[r2SCAN meta-GGA] tetragonal SrPtGa6 in P4/mmm: imaginary dielectric function ε2 (interband only) at 3 eV = 15, imaginary dielectric function ε2 (interband only) at 5 eV = 6.9
[r2SCAN meta-GGA] tetragonal LaRuAl4Ge2 in P4/mmm: NN Ge–Ge separation = 2.47 angstrom, closest Ru–Al contact distance = 2.50 angstrom, closest La–Ge contact distance = 3.24 angstrom
[DFT (PBEsol)] hexagonal La2YScO6 in P-6m2: S-wave velocity of the polycrystalline material = 2.898 km/s, Debye characteristic temperature from elastic data = 361.8 K
[HSE06 hybrid DFT] triclinic hafnium titanate in P-1, niobium at the hafnium position: (1+/0) defect level above the top of the valence band = 3.74 eV, (1+/0) defect level below the bottom of the conduction band = 1.22 eV, (0/1-) defect level above the top of the valence band = 4.30 eV, (0/1-) defect level below the bottom of the conduction band = 0.65 eV
[r2SCAN+rVV10] triclinic C16H32N6NiO14 in P-1: spontaneous magnetization = 0.040 T
[r2SCAN meta-GGA] tetragonal Sr2PdIn8 in P4/mmm: reflectance at a wavelength of 450 nm = 74 %, reflectance at a wavelength of 550 nm = 78 %, reflectance at a wavelength of 633 nm = 77 %, reflectance at a wavelength of 650 nm = 77 %
[r2SCAN+U] orthorhombic Li5FeBr8 in Cmmm: ΔE_hull = 4 meV/atom, density = 3.72 g cm⁻³
[DFT (PBEsol)] cubic Rb2CaMgF6 in Fm-3m, at a pressure of 1.5 GPa (remark: without LO-TO splitting): highest Γ-point phonon frequency = 490 cm^-1